Calculated properties

| Compound | Symmetry | Method | Result |
|---|---|---|---|
| LaY$_2$Ag$_6$ | P6/mmm, No. 191 | r2SCAN meta-GGA | cell volume V (Z = 1) 205.6 Å³ |
| HfWO5 | Pmc21 | rev-vdW-DF2 | cell volume V 226.9 Å³; number of atoms in the cell 14 |
| Mn$_7$Ni$_2$Ga$_7$ | Pmm2, No. 25 | r2SCAN meta-GGA | cell volume V 218.7 Å³; number of formula units Z 1; volume per atom 13.67 Å³ |
| PdNi$_2$InSb | P3m1, No. 156 | r2SCAN meta-GGA | cell volume V (Z = 1) 81.80 Å³ |
| Sm$_2$C$_2$Te | C2/c, No. 15 | HSE06 hybrid DFT | cell volume V 426.6 Å³; number of atoms in the cell 20 |
| MnPtTe$_2$ | Imm2, No. 44 | DFT (PBEsol) | cell volume V (16 atoms) 338.0 Å³ |
| Rb$_5$KO$_3$ | Amm2, No. 38 | r2SCAN meta-GGA | cell volume V (Z = 2) 412.9 Å³ |
| Cu3Au-type TiIr$_3$ | - | r²SCAN+rVV10 | cell volume V 57.08 Å³; number of atoms in the cell 4; volume per atom 14.27 Å³ |